First-principles data

Task: estimate the GLLB-SC result for O2Ti in P3_121 (remark: doubtful).
Answer: directionally averaged hole effective mass (harmonic mean) 2.355 m_e
Measurements on O2Ti (anatase, I41/amd) find a hole mass of 0.8 m_e.

Q: What does HSE06 give for CaK2NpSe4 in P2/m?
A: The calculated smallest direct gap is 2.19 eV.

Q: What does DD-r²SCANH with spin-orbit coupling give for AcSe3Y in Cmcm?
A: The bandgap difference (lowest direct − fundamental, DD-r2SCANH) is 0.54 eV.

Task: estimate the r2SCAN result for BiPtS (2 1 0) in P2_13.
Answer: work function φ 4.5 eV

Q: What does r²SCAN+rVV10 give for Gd3N11Si6 in P4bm?
A: The modulus of elasticity in shear is 105 GPa and the Young's modulus (Y) is 257 GPa.

Task: estimate the r²SCAN+rVV10 result for monolayer BiOBr on NbN(100).
Answer: interlayer distance 2.948 Å, work function Φ of the contact 3.176 eV and vacuum level (VL) shift due to the added sheet 0.942 eV

Task: estimate the r²SCAN+rVV10 result for At6Cs2Hf in Fm-3m.
Answer: electron effective mass m* 1.20 m_e

Q: What does r2SCAN give for AgCuSe3Zr in P2_1/m?
A: The formation enthalpy is -0.8 eV/atom.

Task: estimate the PET-MAD-S 1.6 (machine-learned potential) result for HfSiC2 in P-4m2.
Answer: formation enthalpy -0.1 eV/atom

Task: estimate the r²SCAN+rVV10 and r²SCAN result for BaBiNa in P-62m.
Answer: Fröhlich coupling constant α for electrons 0.479, conduction-band polaron binding energy 6.9 meV, electron-polaron mass m_pol 0.12 m_e, hole Fröhlich parameter αh 0.794, E_bind of the hole polaron 12 meV and m_pol (holes) 0.28 m_e

Task: estimate the r2SCAN result for CaF8Li2Pb in I-4.
Answer: mean Bader charge on lithium atoms 0.92 e, mean Bader charge on calcium atoms 1.70 e, mean Bader charge on lead atoms 2.54 e and mean Bader charge on fluorine atoms -0.76 e

Task: estimate the r2SCAN result for Cl2Cs2F4Rh in I4/mmm.
Answer: energy separation between the spin-up and spin-down valence band maxima 0.21 eV and conduction band edge splitting ΔEc between spin channels 1.50 eV

Q: What does r²SCAN+U give for Br6Cs2InNp in Pmmn?
A: The energy above hull (E_hull) is 42 meV/atom and the density is 4.09 g/cm^3.

Task: estimate the r²SCAN+rVV10 with HSE06 band edges result for P4/nmm BaHI(001) on I4/mmm Ba4As2O(001).
Answer: valence band offset ΔEv (positive if lower in the substrate) -2.77 eV and conduction band offset ΔEc (positive if lower in the substrate) -0.413 eV

Task: estimate the r2SCAN result for FeGe2 in I4/mcm.
Answer: average on-site force constant of Fe 164 N/m and average on-site force constant of Ge 110 N/m

Task: estimate the AM05 result for C4Cr3Nb in Pm-3m.
Answer: calculated band gap 0.0 eV